Computed values

Task: estimate the r2SCAN with the coupling to phonons result for Y₂Sc₄TlPbC₂ [I4/mmm].
Answer: linear specific heat coefficient at the r2SCAN level 10.52 mJ/(mol K²)

Q: What does r2SCAN with the coupling to phonons give for LiSn₂Se₃ [Cmcm]?
A: The linear specific heat coefficient at the r2SCAN level is 9.57 mJ/(mol K²).